Computed values

## Cu13Mg3Co7Pt3O26 (R3, No. 146), temperature: 300, grain: 50
Boltzmann equation in PET-MAD, on a structure that the potential relaxed and DFT didn't results
average lattice thermal conductivity at room temperature from the Boltzmann transport equation with a machine-learned potential: 22.46 W m⁻¹ K⁻¹
phonon thermal conductivity in the direction of highest conductivity at room temperature from Boltzmann transport calculations with an ML potential: 27.52 W m⁻¹ K⁻¹
min. principal κ_L (300 K, BTE, MLIP): 19.93 W m⁻¹ K⁻¹
ratio of κ_L along the most conductive direction to that along the least conductive at room temperature (Boltzmann transport, ML interatomic potential): 1.38
average isotopically pure lattice thermal conductivity at room temperature (BTE, machine-learning potential): 22.93 W m⁻¹ K⁻¹
average phonon linewidth as a percentage of frequency at room temperature from a BTE calculation with a machine learning potential (MLP): 0.83 %

## Li2HgSnTe4 (I-42m, No. 121), temperature: 300
Boltzmann equation in PET-MAD, on a structure that the potential relaxed and DFT didn't results
average lattice thermal conductivity at room temperature from the Boltzmann transport equation with a machine-learned potential: 1.95 W m⁻¹ K⁻¹
phonon thermal conductivity in the direction of highest conductivity at room temperature from Boltzmann transport calculations with an ML potential: 2.22 W m⁻¹ K⁻¹
min. principal κ_L (300 K, BTE, MLIP): 1.41 W m⁻¹ K⁻¹
ratio of κ_L along the most conductive direction to that along the least conductive at room temperature (Boltzmann transport, ML interatomic potential): 1.57
average isotopically pure lattice thermal conductivity at room temperature (BTE, machine-learning potential): 1.98 W m⁻¹ K⁻¹
average phonon linewidth as a percentage of frequency at room temperature from a BTE calculation with a machine learning potential (MLP): 2.52 %

## AlTa3V2O12 (I41md), temperature: 300
Boltzmann equation in PET-OMat, on a structure that the potential relaxed and DFT didn't results
average lattice thermal conductivity at room temperature from the Boltzmann transport equation with a machine-learned potential: 6.56 W m⁻¹ K⁻¹
average isotopically pure lattice thermal conductivity at room temperature (BTE, machine-learning potential): 6.56 W m⁻¹ K⁻¹
average phonon linewidth as a percentage of frequency at room temperature from a BTE calculation with a machine learning potential (MLP): 2.09 %
proportion of heat-carrying phonon scattering due to 4-phonon interactions at room temperature (Peierls-Boltzmann equation, machine-learning force field): 7.2 %
phonon MFP at 50% of cumulative κ_L at room temperature from the Boltzmann transport equation with an MLIP: 35.4 nm

## Cs2KGaS3 (C2/m, No. 12), temperature: 300
Boltzmann equation in PET-MAD, on a structure that the potential relaxed and DFT didn't results
average lattice thermal conductivity at room temperature from the Boltzmann transport equation with a machine-learned potential: 0.74 W m⁻¹ K⁻¹
phonon thermal conductivity in the direction of highest conductivity at room temperature from Boltzmann transport calculations with an ML potential: 0.91 W m⁻¹ K⁻¹
min. principal κ_L (300 K, BTE, MLIP): 0.60 W m⁻¹ K⁻¹
ratio of κ_L along the most conductive direction to that along the least conductive at room temperature (Boltzmann transport, ML interatomic potential): 1.52
average isotopically pure lattice thermal conductivity at room temperature (BTE, machine-learning potential): 0.75 W m⁻¹ K⁻¹
average phonon linewidth as a percentage of frequency at room temperature from a BTE calculation with a machine learning potential (MLP): 5.15 %

## CuZn6GaS8 (P-42m, No. 111), temperature: 300
Boltzmann equation in PET-MAD, on a structure that the potential relaxed and DFT didn't results
average lattice thermal conductivity at room temperature from the Boltzmann transport equation with a machine-learned potential: 15.98 W m⁻¹ K⁻¹
phonon thermal conductivity in the direction of highest conductivity at room temperature from Boltzmann transport calculations with an ML potential: 16.19 W m⁻¹ K⁻¹
min. principal κ_L (300 K, BTE, MLIP): 15.87 W m⁻¹ K⁻¹
ratio of κ_L along the most conductive direction to that along the least conductive at room temperature (Boltzmann transport, ML interatomic potential): 1.02
average isotopically pure lattice thermal conductivity at room temperature (BTE, machine-learning potential): 16.37 W m⁻¹ K⁻¹
average phonon linewidth as a percentage of frequency at room temperature from a BTE calculation with a machine learning potential (MLP): 2.09 %

## MgCo2O4 (Fd-3m, No. 227), temperature: 300
Boltzmann equation in PET-MAD, on a structure that the potential relaxed and DFT didn't results
average lattice thermal conductivity at room temperature from the Boltzmann transport equation with a machine-learned potential: 73.32 W m⁻¹ K⁻¹
phonon thermal conductivity in the direction of highest conductivity at room temperature from Boltzmann transport calculations with an ML potential: 73.32 W m⁻¹ K⁻¹
min. principal κ_L (300 K, BTE, MLIP): 73.32 W m⁻¹ K⁻¹
ratio of κ_L along the most conductive direction to that along the least conductive at room temperature (Boltzmann transport, ML interatomic potential): 1.00
average isotopically pure lattice thermal conductivity at room temperature (BTE, machine-learning potential): 74.20 W m⁻¹ K⁻¹
average phonon linewidth as a percentage of frequency at room temperature from a BTE calculation with a machine learning potential (MLP): 0.39 %

## Be3SeS2 (Imm2, No. 44), temperature: 300
Boltzmann equation in PET-MAD, on a structure that the potential relaxed and DFT didn't results
average lattice thermal conductivity at room temperature from the Boltzmann transport equation with a machine-learned potential: 64.69 W m⁻¹ K⁻¹
phonon thermal conductivity in the direction of highest conductivity at room temperature from Boltzmann transport calculations with an ML potential: 81.17 W m⁻¹ K⁻¹
min. principal κ_L (300 K, BTE, MLIP): 55.86 W m⁻¹ K⁻¹
ratio of κ_L along the most conductive direction to that along the least conductive at room temperature (Boltzmann transport, ML interatomic potential): 1.45
average isotopically pure lattice thermal conductivity at room temperature (BTE, machine-learning potential): 80.73 W m⁻¹ K⁻¹
average phonon linewidth as a percentage of frequency at room temperature from a BTE calculation with a machine learning potential (MLP): 0.28 %

## CdZnInSn2P5 (C222, No. 21), temperature: 300
Boltzmann equation in PET-MAD, on a structure that the potential relaxed and DFT didn't results
average lattice thermal conductivity at room temperature from the Boltzmann transport equation with a machine-learned potential: 17.57 W m⁻¹ K⁻¹
average isotopically pure lattice thermal conductivity at room temperature (BTE, machine-learning potential): 19.24 W m⁻¹ K⁻¹
average phonon linewidth as a percentage of frequency at room temperature from a BTE calculation with a machine learning potential (MLP): 0.42 %
proportion of heat-carrying phonon scattering due to 4-phonon interactions at room temperature (Peierls-Boltzmann equation, machine-learning force field): 17.0 %
phonon MFP at 50% of cumulative κ_L at room temperature from the Boltzmann transport equation with an MLIP: 279.0 nm